{"formula": "Pt6Ni5Fe", "sg": "Immm", "xc": "DFT (r2SCAN)", "plasma energy ħω_p [eV]": 5.66, "root mean square (RMS) electron velocity on the Fermi surface [×10⁵ m/s]": 4.23, "electrical resistivity times electron MFP [×10⁻¹⁶ Ω m²]": 8.88, "ħω_p,min [eV]": 5.30, "highest plasma frequency ω_p in any direction [eV]": 5.87, "resistivity scaling figure of merit ρλ for the best axis [×10⁻¹⁶ Ω m²]": 8.38}
{"formula": "AuAg5Mg4", "sg": "C2/m", "xc": "DFT (r2SCAN)", "plasma energy ħω_p [eV]": 7.51, "root mean square (RMS) electron velocity on the Fermi surface [×10⁵ m/s]": 11.7, "electrical resistivity times electron MFP [×10⁻¹⁶ Ω m²]": 10.7, "ħω_p,min [eV]": 7.25, "highest plasma frequency ω_p in any direction [eV]": 7.85, "resistivity scaling figure of merit ρλ for the best axis [×10⁻¹⁶ Ω m²]": 9.99}
{"formula": "NbScSi2", "sg": "P2/c", "xc": "DFT (r2SCAN)", "plasma energy ħω_p [eV]": 2.40, "root mean square (RMS) electron velocity on the Fermi surface [×10⁵ m/s]": 3.09, "electrical resistivity times electron MFP [×10⁻¹⁶ Ω m²]": 30.1, "ħω_p,min [eV]": 2.15, "highest plasma frequency ω_p in any direction [eV]": 2.74, "resistivity scaling figure of merit ρλ for the best axis [×10⁻¹⁶ Ω m²]": 28.8}
{"formula": "BiInAg", "sg": "Immm", "xc": "r²SCAN+rVV10", "plasma energy ħω_p [eV]": 6.70, "root mean square (RMS) electron velocity on the Fermi surface [×10⁵ m/s]": 10.2, "electrical resistivity times electron MFP [×10⁻¹⁶ Ω m²]": 11.9, "ħω_p,min [eV]": 5.68, "highest plasma frequency ω_p in any direction [eV]": 7.63, "resistivity scaling figure of merit ρλ for the best axis [×10⁻¹⁶ Ω m²]": 9.30}